Calculated properties

Calculations on HgZn₂S₃ (R3m) with r2SCAN yield a unit-cell volume (hexagonal axes, 18 atoms) of 388.4 Å³. With r2SCAN, we obtain for Ca₂Hg₂Te (R3̄m) a cell volume (hexagonal axes, Z = 3) of 436.1 Å³. With MACE-MPA-0+D3(BJ) (machine-learned potential), we obtain for CaBaO4 (P21/c) a conventional cell volume of 184.7 Å³ and a number of formula units Z of 2. Calculations on CaMg₄Ga₂ (P4₂/mnm) with r2SCAN yield a volume of the conventional unit cell of 315.0 Å³, a number of formula units Z of 2 and a volume per atom of 22.50 Å³. With rev-vdW-DF2, we obtain for Nb₆Si₃S₃Te₂Se (P31m) a unit cell volume (15 atoms) of 306.7 Å³. Calculations on CsRb₄F₅ (C2/m) with HSE06 yield a unit-cell volume of 479.7 Å³ and a number of atoms in the cell of 20. Calculations on InGaAlN₃ (P3m1) with PET-MAD-S 1.6 (machine-learned potential) yield a volume of the conventional unit cell of 74.33 Å³, a number of atoms in the cell of 6 and a volume per atom of 12.39 Å³. Calculations on CsInHfF6 (P312) with r2SCAN yield a unit-cell volume of 211.2 Å³ and a number of formula units Z of 1. Calculations on Bi₂Hf₄N₃ (P3̄m1) with r2SCAN yield a unit-cell volume of 154.3 Å³ and a number of formula units Z of 1. Calculations on InAl₃O₆ (R3) with SevenNet-0 (machine-learned potential) yield a cell volume V (hexagonal axes) of 291.3 Å³ and a number of atoms in the cell of 30. Calculations on BiRuF₇ (P1) with r2SCAN+rVV10 yield a cell volume of 238.0 Å³ and a number of formula units Z of 2. With r2SCAN, we obtain for Sc₂Ta₂N (C2/m) a volume of the conventional unit cell of 2669 Å³ and a number of atoms in the cell of 160. Calculations on BaPbTi₂S₆ (P4/mmm) with MACE-MPA-0 (machine-learned potential) yield a unit cell volume (10 atoms) of 220.0 Å³. Calculations on RuCo (R3̄m) with PBE yield a unit cell volume (hexagonal axes) of 75.03 Å³ and a number of atoms in the cell of 6. Calculations on InGaAsSb (P3m1) with MACE-MPA-0 (machine-learned potential) yield a cell volume of 119.2 Å³ and a number of atoms in the cell of 4. Calculations on Li2TbSbS4 (P2/m) with r2SCAN yield a volume of the unit cell of 164.4 Å³ and a number of formula units Z of 1.